First-principles data

Q: What does r2SCAN+U give for trigonal NiMgCaF6 in #163?
A: The Cv (T = 50 K) is 26.1 J/(mol K), the Cv (T = 100 K) is 81.0 J/(mol K), the Cv (T = 200 K) is 156.6 J/(mol K), the Cv (T = 298 K) is 188.1 J/(mol K), the Cv (T = 600 K) is 214.2 J/(mol K) and the Cv (T = 1000 K) is 220.5 J/(mol K).

Q: What does DFT (r2SCAN) give for tetragonal IrRuO4 in #109?
A: The E above hull is 0.0 meV atom⁻¹, the cohesion energy is 5.21 eV/atom, the DOS at the Fermi level is 0.23 per eV per atom, the γ_band is 3.18 mJ/(mol K²), the calculated density is 9.38 g/cm^3 and the formation energy per atom including spin-orbit coupling is -1.101 eV/atom.